{"formula": "Sr3Mg2In", "sg": "P-3m1", "xc": "r²SCAN", "ω_p [eV]": 3.19, "square root of the mean-square Fermi velocity [×10⁵ m/s]": 4.60, "figure of merit ρ_0λ [×10⁻¹⁶ Ω m²]": 25.0, "lowest plasma frequency ω_p [eV]": 3.17, "Drude plasma energy (maximum over directions) [eV]": 3.22, "resistivity scaling figure of merit ρλ for the best axis [×10⁻¹⁶ Ω m²]": 24.6}
{"formula": "brannerite-type PuTi2O6", "xc": "r²SCAN", "hull distance [meV/atom]": 0.0, "cohesive energy E_c [eV per atom]": 6.71, "ρ_calc [g cm⁻³]": 6.52, "DFT+SOC formation energy [eV per atom]": -3.422}
{"formula": "delafossite silver cobalt oxide", "sg": "R-3m", "xc": "r²SCAN+U", "ΔE_f [eV per atom]": -0.94}
{"formula": "Pb2Zn2SSe3", "sg": "R3m", "xc": "optB88-vdW", "hole effective mass (harmonic mean over directions) [mₑ]": 0.586}